Formula  Symmetry  Functional  Unscreened Drude ħω_p [eV]  Lowest unscreened intraband plasma energy over electric-field directions [eV]  Lowest plasmon frequency [eV]  Percentage of solar radiation absorbed by an opaque slab [%]  Visible light transmittance of a 10 nm film [%]  Width of the hyperbolic region [eV]
Zr4GeSb  P4/mcc, No. 124  r2SCAN meta-GGA  3.26  1.95  16.90  45  25  0.00